DFT results

According to HSE06 hybrid DFT, orthorhombic Hf₄IrRhCo₂ in Amm2, no. 38 has a calculated band-gap energy of 0.0 eV.
At the r2SCAN with HSE06 band edges level, Clᵢ in orthorhombic BaCl₂·H₂O in Pnma, no. 62 (growth conditions giving the lowest defect formation energy) shows a formation energy ΔEf with the Fermi level at the center of the bandgap of 1.11 eV.